DFT results

Ca₈Bi₃Sb₃ (No. 5), T = 600 K / r²SCAN+rVV10 (remark: metallic, and in good metals electrons carry most of the heat; the lattice part leaves out scattering by electrons, so may be too high) / κ_lat: 0.57 W/(m K) / phonon thermal conductivity of the isotopically pure crystal: 0.57 W/(m K) / phonon thermal conductivity κph in grains of size 100 nm: 0.51 W/(m K) / phonon thermal diffusivity Dph: 0.42 mm²/s / constant-volume volumetric heat capacity ρc_v: 1.34 MJ/(m³ K) / anharmonic phonon line width in % of frequency (heat-capacity-weighted average): 6.0
Na₃AuO₂ (No. 136), T = 300 K / r2SCAN / κ_lat: 3.0 W/(m K) / phonon thermal conductivity of the isotopically pure crystal: 3.0 W/(m K) / phonon thermal conductivity κph in grains of size 100 nm: 2.2 W/(m K) / phonon thermal diffusivity Dph: 1.5 mm²/s / constant-volume volumetric heat capacity ρc_v: 2.04 MJ/(m³ K) / anharmonic phonon line width in % of frequency (heat-capacity-weighted average): 3.2
YMgCrS4 (Imma), at 600 K / r2SCAN / κph ∥ a: 4.3 W/(m K) / lattice thermal conductivity κl in the b direction: 4.3 W/(m K) / κL along c: 3.7 W/(m K)
γ-BiB3O6 (P21/c), at 600 K / r2SCAN / κ_lat: 2.8 W/(m K) / phonon thermal conductivity of the isotopically pure crystal: 2.8 W/(m K) / phonon thermal conductivity κph in grains of size 100 nm: 2.5 W/(m K) / phonon thermal diffusivity Dph: 0.76 mm²/s / constant-volume volumetric heat capacity ρc_v: 3.72 MJ/(m³ K) / anharmonic phonon line width in % of frequency (heat-capacity-weighted average): 3.1
Ca₁₁(CN₂)₂N₆ (No. 136), T = 300 K / r2SCAN / κ_lat: 1.9 W/(m K) / phonon thermal conductivity of the isotopically pure crystal: 2.0 W/(m K) / phonon thermal conductivity κph in grains of size 100 nm: 1.8 W/(m K) / phonon thermal diffusivity Dph: 0.95 mm²/s / constant-volume volumetric heat capacity ρc_v: 2.03 MJ/(m³ K) / anharmonic phonon line width in % of frequency (heat-capacity-weighted average): 5.7
Ca2GaTaO6 (P21/c), at 300 K / r2SCAN / κ_lat: 5.7 W/(m K) / phonon thermal conductivity of the isotopically pure crystal: 5.7 W/(m K) / phonon thermal conductivity κph in grains of size 100 nm: 4.1 W/(m K) / phonon thermal diffusivity Dph: 2.0 mm²/s / constant-volume volumetric heat capacity ρc_v: 2.83 MJ/(m³ K) / anharmonic phonon line width in % of frequency (heat-capacity-weighted average): 2.2
LiSrC₃O₃N₃ (No. 15), T = 300 K / r2SCAN / κ_lat: 2.0 W/(m K) / phonon thermal conductivity of the isotopically pure crystal: 2.0 W/(m K) / phonon thermal conductivity κph in grains of size 100 nm: 1.7 W/(m K) / phonon thermal diffusivity Dph: 0.97 mm²/s / constant-volume volumetric heat capacity ρc_v: 2.08 MJ/(m³ K) / anharmonic phonon line width in % of frequency (heat-capacity-weighted average): 2.5
MgIn₂P₂ (No. 194), T = 300 K / r2SCAN (remark: metallic, and in good metals electrons carry most of the heat; the lattice part leaves out scattering by electrons, so may be too high) / κ_lat: 2.6 W/(m K) / phonon thermal conductivity of the isotopically pure crystal: 2.6 W/(m K) / phonon thermal conductivity κph in grains of size 100 nm: 1.9 W/(m K) / phonon thermal diffusivity Dph: 1.5 mm²/s / constant-volume volumetric heat capacity ρc_v: 1.69 MJ/(m³ K) / anharmonic phonon line width in % of frequency (heat-capacity-weighted average): 4.5
ScSb₃Te₆ (No. 166), T = 300 K / r²SCAN+rVV10 / κ_lat: 1.5 W/(m K) / phonon thermal conductivity of the isotopically pure crystal: 1.5 W/(m K) / phonon thermal conductivity κph in grains of size 100 nm: 1.0 W/(m K) / phonon thermal diffusivity Dph: 1.2 mm²/s / constant-volume volumetric heat capacity ρc_v: 1.25 MJ/(m³ K) / anharmonic phonon line width in % of frequency (heat-capacity-weighted average): 2.6
PtSnSe (No. 198), T = 600 K / r2SCAN / κ_lat: 4.9 W/(m K) / phonon thermal conductivity of the isotopically pure crystal: 4.9 W/(m K) / phonon thermal conductivity κph in grains of size 100 nm: 3.0 W/(m K) / phonon thermal diffusivity Dph: 2.5 mm²/s / constant-volume volumetric heat capacity ρc_v: 1.95 MJ/(m³ K) / anharmonic phonon line width in % of frequency (heat-capacity-weighted average): 1.0
Al₂V₂O₇ (No. 15), T = 300 K / r²SCAN+U / κ_lat: 4.7 W/(m K) / phonon thermal conductivity of the isotopically pure crystal: 4.7 W/(m K) / phonon thermal conductivity κph in grains of size 100 nm: 3.8 W/(m K) / phonon thermal diffusivity Dph: 1.9 mm²/s / constant-volume volumetric heat capacity ρc_v: 2.52 MJ/(m³ K) / anharmonic phonon line width in % of frequency (heat-capacity-weighted average): 2.7
Sr₃MnAs₃ (No. 62), T = 600 K / r²SCAN+rVV10 (remark: metallic, and in good metals electrons carry most of the heat; the lattice part leaves out scattering by electrons, so may be too high) / κph ∥ a: 0.53 W/(m K) / lattice thermal conductivity κl in the b direction: 1.2 W/(m K) / κL along c: 0.68 W/(m K)